Computed values

TbKS2 in R-3m, no. 166 by r²SCAN+rVV10 -> rms vibrational amplitude of potassium along a single axis at T = 0 K 0.059 Å, rms vibrational amplitude of terbium along a single axis at T = 0 K 0.035 Å, rms vibrational amplitude of sulfur along a single axis at T = 0 K 0.051 Å
TaCuS3 in Pnma, no. 62 by r²SCAN -> rms vibrational amplitude of copper along a single axis at T = 0 K 0.047 Å, rms vibrational amplitude of tantalum along a single axis at T = 0 K 0.032 Å, rms vibrational amplitude of sulfur along a single axis at T = 0 K 0.048 Å
InAlSb2 in R3m by r²SCAN+rVV10 -> rms vibrational amplitude of indium along a single axis at T = 0 K 0.043 Å, rms vibrational amplitude of aluminum along a single axis at T = 0 K 0.055 Å, rms vibrational amplitude of antimony along a single axis at T = 0 K 0.040 Å
Gd2GeI2 in P-3m1, no. 164 by r²SCAN+rVV10 -> rms vibrational amplitude of gadolinium along a single axis at T = 0 K 0.035 Å, rms vibrational amplitude of germanium along a single axis at T = 0 K 0.041 Å, rms vibrational amplitude of iodine along a single axis at T = 0 K 0.043 Å
V2Mg2CuO8 in P2_1/c, no. 14 by r²SCAN -> rms vibrational amplitude of copper along a single axis at T = 0 K 0.041 Å, rms vibrational amplitude of magnesium along a single axis at T = 0 K 0.052 Å, rms vibrational amplitude of vanadium along a single axis at T = 0 K 0.037 Å, rms vibrational amplitude of oxygen along a single axis at T = 0 K 0.056 Å
Mo2Cs3O7Br in P6_3/mmc, no. 194 by r²SCAN -> rms vibrational amplitude of cesium along a single axis at T = 0 K 0.049 Å, rms vibrational amplitude of molybdenum along a single axis at T = 0 K 0.042 Å, rms vibrational amplitude of oxygen along a single axis at T = 0 K 0.075 Å, rms vibrational amplitude of bromine along a single axis at T = 0 K 0.061 Å
double perovskite InNaCs2F6 by r²SCAN -> rms vibrational amplitude of cesium along a single axis at T = 0 K 0.044 Å, rms vibrational amplitude of sodium along a single axis at T = 0 K 0.066 Å, rms vibrational amplitude of indium along a single axis at T = 0 K 0.037 Å, rms vibrational amplitude of fluorine along a single axis at T = 0 K 0.070 Å
AuAgY2O4 in P-6m2, no. 187 by r²SCAN -> rms vibrational amplitude of silver along a single axis at T = 0 K 0.049 Å, rms vibrational amplitude of yttrium along a single axis at T = 0 K 0.039 Å, rms vibrational amplitude of gold along a single axis at T = 0 K 0.037 Å, rms vibrational amplitude of oxygen along a single axis at T = 0 K 0.055 Å
inverse spinel Co2CuO4 in Imma, no. 74 by r²SCAN+U -> rms vibrational amplitude of copper along a single axis at T = 0 K 0.035 Å, rms vibrational amplitude of cobalt along a single axis at T = 0 K 0.036 Å, rms vibrational amplitude of oxygen along a single axis at T = 0 K 0.050 Å
La3Sb5O12 in I-43m, no. 217 by r²SCAN -> rms vibrational amplitude of lanthanum along a single axis at T = 0 K 0.035 Å, rms vibrational amplitude of antimony along a single axis at T = 0 K 0.036 Å, rms vibrational amplitude of oxygen along a single axis at T = 0 K 0.061 Å
tetragonal AuCsBr3 perovskite by r²SCAN+rVV10 -> rms vibrational amplitude of cesium along a single axis at T = 0 K 0.056 Å, rms vibrational amplitude of gold along a single axis at T = 0 K 0.038 Å, rms vibrational amplitude of bromine along a single axis at T = 0 K 0.056 Å
AlCuGeSe4 in I-4, no. 82 by r²SCAN -> rms vibrational amplitude of copper along a single axis at T = 0 K 0.053 Å, rms vibrational amplitude of aluminum along a single axis at T = 0 K 0.053 Å, rms vibrational amplitude of germanium along a single axis at T = 0 K 0.041 Å, rms vibrational amplitude of selenium along a single axis at T = 0 K 0.043 Å
CrPTeS3 in C2/m, no. 12 by r²SCAN+rVV10 -> rms vibrational amplitude of chromium along a single axis at T = 0 K 0.045 Å, rms vibrational amplitude of phosphorus along a single axis at T = 0 K 0.049 Å, rms vibrational amplitude of tellurium along a single axis at T = 0 K 0.039 Å, rms vibrational amplitude of sulfur along a single axis at T = 0 K 0.057 Å
TmCuS2 in Pnma by r²SCAN -> rms vibrational amplitude of thulium along a single axis at T = 0 K 0.035 Å, rms vibrational amplitude of copper along a single axis at T = 0 K 0.055 Å, rms vibrational amplitude of sulfur along a single axis at T = 0 K 0.050 Å
LiP in P21/c by r²SCAN -> rms vibrational amplitude of lithium along a single axis at T = 0 K 0.100 Å, rms vibrational amplitude of phosphorus along a single axis at T = 0 K 0.054 Å
YBS3 in P21/c by r²SCAN -> rms vibrational amplitude of yttrium along a single axis at T = 0 K 0.042 Å, rms vibrational amplitude of boron along a single axis at T = 0 K 0.060 Å, rms vibrational amplitude of sulfur along a single axis at T = 0 K 0.052 Å